Computed values

DFT-PBE gives GeHf2N4 [Pm] a cell volume V (Z = 2) of 216.0 Å³. CHGNet 0.3.0 (machine-learned potential) predicts that Al2PAs [#156] has a unit cell volume of 264.0 Å³, a number of atoms in the cell of 12 and a volume per atom of 22.00 Å³.